Simulation summary

Q: What does r²SCAN+D3(BJ) give for SbS2 (C2/m) ((001) plane strained biaxially by +1%, remaining dimensions unchanged) (remark: doubtful: the cell may not be fully relaxed)?
A: The shortest distance from S to its first shell of neighbours is 2.062 Å.